| Crystal | Symmetry | Method | Rashba coefficient of the conduction edge in r2SCAN [eV Å] | Share of the conduction edge's spins on one axis in r2SCAN [%] | Overall share of the conduction edge's spins on one axis in r2SCAN [%] | Valley splitting of the valence edge in r2SCAN [meV] |
|---|---|---|---|---|---|---|
| InGa2AlSb4 | Pmn2_1, orthorhombic | r2SCAN with spin-orbit coupling | 0.53 | 60 | 60 | 0.000 |